DFT results

Ca2Pd6As5 in I4/mmm was studied in r2SCAN, where its total magnetic moment equals 0.00 μB per formula unit.
RbLaMnO3 in C2/m was studied in PBE+U, where its total magnetic moment equals 0.00 μB per formula unit.
Within HSE06, MoPt2S6 in C2/m (remark: another spin order may be lower) is found to have a total magnetic moment of 2.04 μB per formula unit.
Within r2SCAN+rVV10, thallium(I) fluoride in P-43m is found to have a total magnetic moment of 0.00 μB per formula unit.
dititanium carbide in R-3m was studied in r2SCAN, where its total magnetic moment equals 0.00 μB per formula unit.
Within r2SCAN+rVV10, Ruddlesden–Popper Ba3Sn2O7 is found to have a total magnetic moment of 0.00 μB per formula unit.
Within LDA, Mn2Au10AlIn in I4/mmm (remark: another spin order may be lower) is found to have a total magnetic moment of 8.48 μB per formula unit.
MnFe11Pt4Pd2Ni2 in I4mm was studied in r2SCAN (remark: another spin order may be lower), where its total magnetic moment equals 40.71 μB per formula unit.
Within optB88-vdW, Mg4VO5 in I4/m (remark: not the ground state) is found to have a total magnetic moment of 3.0 μB per formula unit.
Within HSE06, manganese(II) tungstate in P2/c is found to have a total magnetic moment of 0.00 μB per formula unit.
MnFePBr in Pmm2 was studied in r2SCAN+rVV10 (remark: another spin order may be lower), where its total magnetic moment equals 5.65 μB per formula unit.
NaSn4Se8 in R-3m was studied in r2SCAN+rVV10, where its total magnetic moment equals 0.00 μB per formula unit.
TaNi2Cu in I4/mmm was studied in r2SCAN, where its total magnetic moment equals 0.00 μB per formula unit.
Within r2SCAN+U, Li4MnSn2O7 in C2/c is found to have a total magnetic moment of 0.00 μB per formula unit.
LiCoGa5 in P4/mbm was studied in r2SCAN, where its total magnetic moment equals 0.00 μB per formula unit.
NaCl-type plutonium monoantimonide was studied in r2SCAN (remark: other calculations of this phase find no net moment), where its total magnetic moment equals 5.02 μB per formula unit.